With DFT (LDA), we obtain for Sb<sub>2</sub>AsTeSe in C2/m, No. 12 (remark: doubtful: it includes the strain energy of another functional's geometry) an energy of mixing from Sb2AsTe2 and Sb2AsSe2 in the C2/m structure of 12.80 meV/atom.